DFT results

Bi2SbSe3 in P-3m1; r2SCAN meta-GGA; density ρ: 6.97 g/cm³; signed distance to the hull of all other phases (positive above): 3 meV per atom; cohesive energy of the solid: 2.80 eV atom⁻¹; electronic density of states at the Fermi level N(E_F): 0.03 per eV per atom
ordered In0.6Ga0.4Sb in I-4m2; r²SCAN+rVV10; calculated smallest valence-to-conduction band separation at the same k-point: 0.13 eV
Ir4SrY in F-43m; r2SCAN meta-GGA; partial DOS of Sr 4d states at E_F per eV and Sr atom: 0.14; partial DOS of Y 4d states at E_F per eV and Y atom: 0.22; partial DOS of Ir 5d states at E_F per eV and Ir atom: 1.29
MnSbSn in Fmmm; r2SCAN meta-GGA; electron occupation of the 5s subshell per antimony atom: 1.8; mean energy of the filled antimony 5s states measured from the Fermi level: -9.32 eV; electron occupation of the 5p subshell per antimony atom: 3.4; mean energy of the filled antimony 5p states measured from the Fermi level: -3.40 eV